First-principles data

| compound | space group | theory | vibrational entropy S<sub>vib</sub> at T = 50 K [J/(mol K)] | vibrational entropy S<sub>vib</sub> at T = 100 K [J/(mol K)] | vibrational entropy S<sub>vib</sub> at T = 200 K [J/(mol K)] | vibrational entropy S<sub>vib</sub> at T = 298 K [J/(mol K)] | vibrational entropy S<sub>vib</sub> at T = 600 K [J/(mol K)] | vibrational entropy S<sub>vib</sub> at T = 1000 K [J/(mol K)] | measured |
|---|---|---|---|---|---|---|---|---|---|
| tetragonal Cu<sub>2</sub>HgSiSe<sub>4</sub> | No. 121 | DFT (r2SCAN) | 53.6 | 126.4 | 235.2 | 307.2 | 442.4 | 543.2 | - |
| SrGaAlSe4 | P4/nbm, No. 125 | r2SCAN+rVV10 | 33.6 | 94.5 | 187.6 | 249.9 | 367.5 | 455.7 | - |
| CaBe2Ge2-type CeNi<sub>2</sub>As<sub>2</sub> | - | DFT (r2SCAN) | 18.0 | 60.5 | 129.5 | 175.5 | 260.0 | 323.5 | - |
| barite-type RbClO<sub>4</sub> | - | DFT (r2SCAN) | 32.4 | 72.6 | 125.4 | 162.6 | 244.8 | 314.4 | standard entropy 38.4 cal/(mol K) (298 K) |
| monoclinic BaGaH<sub>5</sub> | No. 4 | DFT (r2SCAN) | 18.9 | 46.9 | 88.9 | 121.8 | 201.6 | 275.1 | - |
| tetragonal Sr<sub>2</sub>Fe<sub>2</sub>OS<sub>2</sub>F<sub>2</sub> | No. 139 | DFT (r2SCAN) | 21.6 | 78.3 | 184.5 | 261.9 | 410.4 | 523.8 | - |
| alpha-VO(SO<sub>4</sub>) | No. 85 | r2SCAN+U+rVV10 | 4.9 | 23.1 | 65.8 | 104.3 | 195.3 | 275.8 | VO(SO4) (phase not stated): standard entropy 108 J/(mol K) (298 K) |
| orthorhombic V<sub>2</sub>B<sub>3</sub> | No. 63 | DFT (r2SCAN) | 0.5 | 5.5 | 27.5 | 53.0 | 119.0 | 177.5 | - |
| orthorhombic TiRu<sub>3</sub>O<sub>8</sub> | No. 71 | DFT (r2SCAN) | 7 | 35 | 115 | 193 | 368 | 514 | - |
| monoclinic LiTlHPO<sub>3</sub> | No. 5 | r2SCAN+rVV10 | 27.3 | 60.9 | 112.7 | 153.3 | 243.6 | 322.0 | - |
| tetragonal CoTa<sub>2</sub>O<sub>6</sub> | No. 136 | r2SCAN+U | 14.4 | 46.8 | 117.0 | 179.1 | 313.2 | 422.1 | - |
| tetragonal Ba<sub>3</sub>Sc<sub>2</sub>O<sub>6</sub> | No. 139 | DFT (r2SCAN) | 25 | 86 | 198 | 285 | 460 | 595 | - |